formula, space group, functional, remark, result
BaRaPb2F8, "P4/mmm, #123", r²SCAN, -, unit-cell volume 227.5 Å³; number of atoms in the cell 12; volume per atom 18.96 Å³
BaAgSn, C2, HSE06, -, unit-cell volume 364.0 Å³; number of formula units Z 4
rutile-type FeF2, -, GGA-PBE, -, unit-cell volume 74.95 Å³; number of atoms in the cell 6; volume per atom 12.49 Å³
Ca6AgZn, "I4/mmm, #139", r²SCAN, -, unit-cell volume 537.3 Å³; number of formula units Z 2
CoCu5, P4/mmm, HSE06, -, unit-cell volume 72.35 Å³; number of formula units Z 1
SiGeO4, "P21, #4", SevenNet-0 (machine-learned potential), -, unit-cell volume 194.4 Å³; number of formula units Z 2; volume per atom 16.20 Å³
In2O3, "C2/m, #12", PET-OMAD-S (machine-learned potential), -, unit-cell volume (30 atoms) 368.7 Å³
Rh4CoAl5, "P4/mmm, #123", GGA-PBEsol, -, unit-cell volume (10 atoms) 127.8 Å³; volume per atom 12.78 Å³
Mn3Co4Ge, "I4/mmm, #139", HSE06, doubtful, unit-cell volume (Z = 2) 209.0 Å³
Ni4SnAs3, "Imm2, #44", r²SCAN+rVV10, -, unit-cell volume (16 atoms) 232.6 Å³
Co2Zn2Ge, "P-3m1, #164", HSE06, -, unit-cell volume 66.56 Å³; number of atoms in the cell 5; volume per atom 13.31 Å³
Ta2Si, "Fm-3m, #225", LDA, -, unit-cell volume (Z = 4) 210.4 Å³; volume per atom 17.53 Å³
BaAgGe3, "I4mm, #107", LDA, -, unit-cell volume (10 atoms) 217.4 Å³
Rb2CaSnIBr5, "Pmmm, #47", GGA-PBEsol, -, unit-cell volume (10 atoms) 384.0 Å³; volume per atom 38.40 Å³
Mg2AlNO2, "Cmc21, #36", r²SCAN+D3(BJ), -, unit-cell volume 270.6 Å³; number of formula units Z 4; volume per atom 11.28 Å³
Hf3ZrN4, "P4/mmm, #123", HSE06, -, unit-cell volume 93.07 Å³; number of formula units Z 1
Gd2SnI2, "P-3m1, #164", r²SCAN+rVV10, -, unit-cell volume (5 atoms) 179.8 Å³; volume per atom 35.97 Å³
In6O, "R-3m, #166", r²SCAN, -, unit-cell volume (hexagonal axes) 1285 Å³; number of formula units Z 6; volume per atom 30.60 Å³
U2W, "P6/mmm, #191", GGA-PBE, -, unit-cell volume 56.04 Å³; number of formula units Z 1
Cu2FeS3, "Cc, #9", r²SCAN, -, unit-cell volume (24 atoms) 427.2 Å³; volume per atom 17.80 Å³
Sn5Si7, "Cm, #8", PET-OMAD-S (machine-learned potential), -, unit-cell volume 610.1 Å³; number of atoms in the cell 24
W5Ge3, "I4/mcm, #140", PET-OMat-S (machine-learned potential), -, unit-cell volume (32 atoms) 495.8 Å³
WV2, "Fd-3m, #227", r²SCAN+rVV10, -, unit-cell volume (24 atoms) 334.7 Å³
AgOCN, "P21/m, #11", optB86b-vdW, -, unit-cell volume (8 atoms) 119.9 Å³